PbRb$_2$P$_4$O$_{12}$ (I$\bar{4}$) by r2SCAN + SOC => valence spin splitting 0.00 meV, conduction spin splitting 100 meV, conduction spin splitting coefficient α 0.41 eV Å
SnIr$_2$Ta$_2$Si (Pm) by r2SCAN + SOC => valence spin splitting 34 meV, valence spin splitting coefficient α 0.29 eV Å, conduction spin splitting 0.00 meV, conduction spin splitting coefficient α 0.10 eV Å
AcAlF6 (R-3m) by r2SCAN + SOC => valence spin splitting 0.00 meV, valence spin splitting coefficient α 0.00 eV Å, conduction spin splitting 0.00 meV, conduction spin splitting coefficient α 0.00 eV Å
SnInRbAs$_2$ (C2/m) by r2SCAN + SOC => valence spin splitting 0.00 meV, valence spin splitting coefficient α 0.00 eV Å, conduction spin splitting 0.00 meV, conduction spin splitting coefficient α 0.00 eV Å